Calculated properties

1. zinc blende CdO, for T = 300 K: DFT-r2SCAN phonon thermal conductivity 16 W/mK, lattice contribution to thermal conductivity in the isotopically pure limit 16 W/mK, lattice thermal conductivity at a grain size of 100 nm 10 W/mK, lattice thermal diffusivity 7.3 mm²/s, volumetric heat capacity at constant volume 2.17 MJ/(m³ K), anharmonic phonon line width in % of frequency (heat-capacity-weighted average) 1.2